Simulation summary

When CrV4CN4 (I4mm) is calculated with GGA-PBEsol, the formation energy is -0.95 eV/atom.
When Ta2Al3 (C2/m) is calculated with GGA-PBEsol, the formation energy is -0.22 eV/atom. Experimentally, Ta2Al3 (phase not stated) has a formation enthalpy of -94.6 kJ/mol (298 K, Knudsen effusion mass spectrometry).
When CsNbS6 (Cc) is calculated with r2SCAN+rVV10, the formation energy is -0.85 eV/atom.
We ran r2SCAN+rVV10 on NaKRbBr3 (P21/m) and found that its formation energy is -1.89 eV/atom.
We ran r2SCAN+rVV10 on Cs3NbTe2S2 (Fmm2) and found that its formation energy is -1.25 eV/atom.
When ZnFeF5·2H2O (Imma) is calculated with r2SCAN+U, the formation energy is -1.93 eV/atom.
We ran r²SCAN on Sn3Ir2NiSc3 (P-62m) and found that its formation energy is -0.83 eV/atom.
We ran rVV10 on C18H10O4 (P-1) and found that its formation energy is -0.28 eV/atom.
We ran PET-OMat-S (machine-learned potential) on WMoCrC3 (P-6) and found that its formation energy is -0.11 eV/atom.
We ran r2SCAN+rVV10 on Ca8SrSb6 (R-3) and found that its formation energy is -1.20 eV/atom.
When Zn4AgSr2Si3 (P-4m2) is calculated with r²SCAN, the formation energy is -0.32 eV/atom.
When Sn2BaO3 (C2/c) is calculated with GGA-PBEsol, the formation energy is -1.90 eV/atom.
We ran PET-OMat-S (machine-learned potential) on In2Ag2SSe3 (C2) and found that its formation energy is -0.43 eV/atom.
When A15 Nb3Ga (Pm-3n) is calculated with r²SCAN, the formation energy is -0.24 eV/atom.
When LiBiBaSSe2 (Cmcm) is calculated with r²SCAN, the formation energy is -1.40 eV/atom.
When CuTiF6 (I4/m) is calculated with optB88-vdW (remark: doubtful: it includes the strain energy of another functional's geometry), the formation energy is -2.85 eV/atom.
We ran r²SCAN on Ni8Mn7TaAs8 (R3m) and found that its formation energy is -0.39 eV/atom.
When a random alloy of Bi12Ti0.333Sn0.667O20 (I23) is calculated with r²SCAN, the formation energy is -1.38 eV/atom.
When TiWGe (P4/nmm) is calculated with RPA@r2SCAN, the formation energy is -0.29 eV/atom.
When AgLaSb (P63/mmc) is calculated with MACE-MPA-0 (machine-learned potential), the formation energy is -0.75 eV/atom.
When Al4PAsSb2 (R3m) is calculated with r2SCAN+rVV10, the formation energy is -0.39 eV/atom.
When MoHfZnO6 (P-1) is calculated with r²SCAN, the formation energy is -2.57 eV/atom.
We ran r²SCAN on Mg5Y2 (Ibam) and found that its formation energy is -0.02 eV/atom.
We ran PET-OMAD-S (machine-learned potential) on AlGa2InAs4 (Cm) and found that its formation energy is -0.30 eV/atom.
When V2TiHfGe2 (I4mm) is calculated with r²SCAN, the formation energy is -0.65 eV/atom.
When CrNa3H6 (R-3) is calculated with GGA-PBEsol, the formation energy is -0.15 eV/atom.
We ran r2SCAN+rVV10 on Ni2RhTi (I4/mmm) and found that its formation energy is -0.48 eV/atom.
When C15 Fe2Zr (Fd-3m) is calculated with GGA-PBEsol, the formation energy is -0.31 eV/atom. As measured, it has a formation enthalpy of -75 kJ/mol.
When Zr3Hf6ScN12 (P2/m) is calculated with LDA, the formation energy is -2.02 eV/atom.
We ran r²SCAN on Ga4Rh2NiY (R-3m) and found that its formation energy is -0.66 eV/atom.
We ran r²SCAN on InNaSiS4 (Cmcm) and found that its formation energy is -0.94 eV/atom.
When Rh2AlGa (R-3m) (4 + 4 superlattice) is calculated with r²SCAN, the formation energy is -0.95 eV/atom.